Simulation summary

Pd5AgP [P4/mmm] by r²SCAN → mean interband ε2 from 800 to 2500 nm 35
(001)-oriented HfTiN2 surface [P4/mmm], TiN termination above HfN and, on the other side, HfN termination above TiN by r²SCAN → mean surface energy 1.63 J/m², mean tensile surface stress averaged over directions 4.2 N/m
Eu2Mn5Al12 [R-3m] by r²SCAN → nearest neighbours (Mn–Al) 2.57 Å, nearest neighbours (Al–Al) 2.60 Å, nearest neighbours (Mn–Mn) 2.64 Å, nearest neighbours (Eu–Al) 3.29 Å
BiGaS3 [P-3m1], (0001) surface by band alignment in G0W0 (on r2SCAN's bands) (remark: about 1.1 eV more on a face of like energy) → surface ionisation energy by G0W0 at the most stable face 5.81 eV, surface electron affinity by G0W0 4.61 eV
BiSc(BO3)2 [R-3] by HSE06 → computed least direct gap 5.31 eV, computed band gap with spin-orbit coupling 4.26 eV
zincblende SiGe [F-43m], at 3 GPa by HSE06 → computed smallest direct gap 2.993 eV
NaPd3O4 [Pmmm] by r²SCAN → net moment 0.00 μB per atom
orthorhombic BaNi2P4 by r2SCAN + SOC (remark: The undoped crystal's own electrons and holes change the coefficient by 10 μV/K or more up to 10²¹ per cm³ at 300 K, up to 10²¹ at 600 K and up to 10²¹ at 900 K, and the second set's often at heavier doping and lower temperature too. Those values hang on the overlap, and on giving electrons and holes the same relaxation time. r2SCAN can close a real gap. HSE06 gives these bands no gap) → undoped Seebeck coefficient (a, 300 K) 3 μV/K, undoped Seebeck coefficient (a, 600 K) 7 μV/K, undoped Seebeck coefficient (a, 900 K) 11 μV/K, undoped Seebeck coefficient (b, 300 K) 5 μV/K, undoped Seebeck coefficient (b, 600 K) 9 μV/K, undoped Seebeck coefficient (b, 900 K) 13 μV/K
Fe2Rh3Al [Cmmm] by r²SCAN → unscreened plasma energy of free electrons 4.38 eV, least unscreened plasma energy over polarisations 3.77 eV, lowest plasmon 16.78 eV, sunlight absorbed by an opaque piece 44 %, daylight through a 10 nm film 18 %, width of hyperbolic range 0.00 eV
TlCr(SO4)2 [C2/m] by r2SCAN+U → largest spin moment within a sphere 2.43 μB
Na3Mg2SbS6 [C2/m] by r²SCAN → volume 20.1 Å³ per atom
Co2AlSi2 [P-3m1] by HSEsol → computed band gap 0.00 eV